At the PET-OMat-S (machine-learned potential) level, PdNiSr2S4 (C2/m) shows a volume of the unit cell (Z = 2) of 364.4 Å³.
At the r2SCAN+U level, FeLi2NaF6 (R3) shows a volume of the unit cell (hexagonal axes) of 325.8 Å³, a number of atoms in the cell of 30 and a volume per atom of 10.86 Å³.